crystal  space group  functional  highest polar longitudinal frequency [cm-1]
AlPS4  I-4  r²SCAN  580